Simulation summary

formula, symmetry, functional, remark, result
AgK2P, Cmcm, HSE06 hybrid DFT, -, cell volume V 458.7 Å³; number of formula units Z 4
FNdTe, P4/nmm, r²SCAN+rVV10, -, cell volume V 132.7 Å³; number of atoms in the cell 6; volume per atom 22.12 Å³
GeIr2Pb, P-6m2, r2SCAN meta-GGA, -, cell volume V 74.52 Å³; number of atoms in the cell 4; volume per atom 18.63 Å³
S, P3121, DFT (PBE), doubtful, cell volume V (3 atoms) 102.0 Å³
TaNi5, P4/mmm, DFT (PBEsol), -, cell volume V (6 atoms) 70.19 Å³
Ti8Ru3Cu5, P4mm, SevenNet-0 (machine-learned potential), -, cell volume V 239.6 Å³; number of atoms in the cell 16
O6Pb2RuSn, I4/m, DFT (PBE), -, cell volume V 268.0 Å³; number of formula units Z 2; volume per atom 13.40 Å³
CuN2Ta, P4/mmm, PET-OMat-S (machine-learned potential), -, cell volume V (4 atoms) 40.96 Å³; volume per atom 10.24 Å³
Cs2SrGe4, I-4, r2SCAN meta-GGA, -, cell volume V (Z = 2) 534.7 Å³
BaCuGaPd, R3m, r2SCAN meta-GGA, -, cell volume V (hexagonal axes) 280.2 Å³; number of atoms in the cell 12
CaB3O3(OH)5·4H2O, P21/c, vdW-DF-cx, it relaxed far from the starting structure, cell volume V 948.9 Å³; number of formula units Z 4
Ga2Sn2Bi, I4/mmm, PET-OMat-S (machine-learned potential), -, cell volume V 259.4 Å³; number of formula units Z 2; volume per atom 25.94 Å³